formula, space group, system, functional, remark, result
AgBSe2, I-42d, -, DFT (r2SCAN), -, lowest optical phonon at the zone centre (negative if imaginary) 27.17 cm⁻¹
CdHg3ZnS5, Imm2, at 2 GPa, DFT (r2SCAN), -, lowest optical phonon at the zone centre (negative if imaginary) 10.34 cm⁻¹
Sc6MoO12, R-3, -, DFT-PBEsol, -, lowest optical phonon at the zone centre (negative if imaginary) 125.0 cm⁻¹; mean electronic relative permittivity 5.656; long-wavelength refractive index (mean over directions) 2.378; birefringence (extraordinary less ordinary index) -0.053
C22H19NOSe, P1, at a pressure of 2 GPa, rVV10, doubtful: the cell isn't fully relaxed, lowest optical phonon at the zone centre (negative if imaginary) 42.95 cm⁻¹
NaLiTa2S4, P-3m1, under biaxial strain of -0.5% in the (0001) plane, hybrid DFT (HSE06), -, lowest optical phonon at the zone centre (negative if imaginary) 45.03 cm⁻¹
TiMnRhGe, F-43m, at the lattice parameters of TiMnRhSn, PET-OMat-S (machine-learned potential), -, lowest optical phonon at the zone centre (negative if imaginary) 152.8 cm⁻¹
ZnPtH6, R-3, -, DFT-PBEsol, -, lowest optical phonon at the zone centre (negative if imaginary) -48.70 cm⁻¹
Al2WO6, P-31m, -, DFT (r2SCAN), -, lowest optical phonon at the zone centre (negative if imaginary) 263.4 cm⁻¹; mean electronic relative permittivity 4.840; long-wavelength refractive index (mean over directions) 2.200; birefringence (extraordinary less ordinary index) 0.160
Sc2TeSe3, P1, -, SOGGA, -, lowest optical phonon at the zone centre (negative if imaginary) 46.95 cm⁻¹
NiPd5Ag2, P2/m, -, PET-OMat-S (machine-learned potential), -, lowest optical phonon at the zone centre (negative if imaginary) 56.01 cm⁻¹
CdCu2GeTeSe3, Cm, -, PET-OMat-S+D3(BJ) (machine-learned potential), -, lowest optical phonon at the zone centre (negative if imaginary) 33.45 cm⁻¹
SrPH, R3m, -, DFT-PBEsol, -, lowest optical phonon at the zone centre (negative if imaginary) 162.9 cm⁻¹; mean electronic relative permittivity 7.181; long-wavelength refractive index (mean over directions) 2.680
VSe2, R3m, at a pressure of 3 GPa, r2SCAN+D3(BJ), -, lowest optical phonon at the zone centre (negative if imaginary) 136.8 cm⁻¹
Zr3NiO, Cmcm, -1% biaxial strain in the (001) plane, MACE-MPA-0 (machine-learned potential), -, lowest optical phonon at the zone centre (negative if imaginary) 66.58 cm⁻¹
YCu6Sb, P4/mmm, -, DFT-PBEsol, -, lowest optical phonon at the zone centre (negative if imaginary) -42.81 cm⁻¹
LaAsO3, R3m, -, DFT (r2SCAN), -, lowest optical phonon at the zone centre (negative if imaginary) 117.8 cm⁻¹; mean lattice thermal conductivity at 300 K 3.199 W/(m K); lattice thermal conductivity across the c axis at 300 K 3.523 W/(m K); lattice thermal conductivity along the c axis at 300 K 2.551 W/(m K); mean lattice thermal conductivity at 300 K with a single isotope of each element 3.200 W/(m K)